compound; symmetry; method; result
Pt5Au; Cmmm, No. 65; WC; unit cell volume (12 atoms) 186.2 Å³
SbNbTe4; Imma, No. 74; DFT (PBEsol); "volume of the unit cell (24 atoms) 738.7 Å³; volume per atom 30.78 Å³"
TiSi2O6; Pbca, No. 61; r2SCAN meta-GGA; "cell volume 832.3 Å³; number of atoms in the cell 72; volume per atom 11.56 Å³"
YCrB4; Pbam; r2SCAN+rVV10; unit cell volume (24 atoms) 235.0 Å³
MoSnPtS6; Cm; r2SCAN+rVV10; "volume of the unit cell 370.8 Å³; number of formula units Z 2"
Er3Zn4Si4; P-6m2, No. 187; r2SCAN meta-GGA; volume of the unit cell (Z = 1) 206.0 Å³
Al4B6O15; R3; r2SCAN meta-GGA; "cell volume (hexagonal axes) 734.2 Å³; number of atoms in the cell 75"
BaTaNbF6; P312, No. 149; PET-MAD-S 1.6 (machine-learned potential); "volume of the conventional unit cell 135.5 Å³; number of formula units Z 1"
NaTaN2; R-3m, No. 166; PET-OMat-S (machine-learned potential); "unit cell volume (hexagonal axes) 171.0 Å³; number of formula units Z 3"
HfCuRhIn; F-43m, No. 216; r2SCAN meta-GGA; cell volume V (Z = 4) 264.0 Å³
Cs3BaSrBiO6; C2, No. 5; r2SCAN meta-GGA; "unit cell volume 497.5 Å³; number of atoms in the cell 24; volume per atom 20.73 Å³"
TaNi5; F-43m, No. 216; r2SCAN meta-GGA; "conventional cell volume (24 atoms) 276.8 Å³; volume per atom 11.53 Å³"
Al3PAs2; P3m1; DFT (PBE); "volume of the unit cell 135.7 Å³; number of formula units Z 1"
GaPV2O8; C2/m, No. 12; DFT (PBEsol); unit cell volume (Z = 2) 261.4 Å³
Hf3TaSe8; P-3m1, No. 164; rev-vdW-DF2; volume of the conventional unit cell (Z = 1) 289.1 Å³
half-Heusler LuPtBi; -; AM05; unit cell volume (Z = 4) 285.1 Å³